triclinic NaYbP$_2$S$_6$ [P-1] was studied in vdW-DF-cx, where its magnetic moment equals 0.1 μB per atom.

Within DFT-r2SCAN, orthorhombic ScRu$_6$Ga$_5$ [Cmmm] is found to have a magnetic moment of 0.1 μB per atom.

Within DFT-r2SCAN, tetragonal Cr$_3$FeRh$_4$ [I4/mmm] is found to have a magnetic moment of 0.0 μB per atom.

Within r²SCAN+rVV10, triclinic C$_{20}$H$_{10}$CoN$_{12}$ [P-1] is found to have a magnetic moment of 0.0 μB per atom.

Within DFT-PBEsol, tetragonal Mn$_5$SeTe$_4$ [I-4m2] (spins alternating (110) planes) is found to have a magnetic moment of 0.0 μB per atom.

Within PBEsol+U, paramontroseite vanadium dioxide (+2% biaxial strain in the (001) plane, other dimensions held) is found to have a magnetic moment of 0.3 μB per atom.

Within r²SCAN+U, Sr2GdCu2NbO8 [I4/mcm] is found to have a magnetic moment of 0.0 μB per atom.

Within DFT-r2SCAN, LiSi3P3 [Pmc21] is found to have a magnetic moment of 0.0 μB per atom.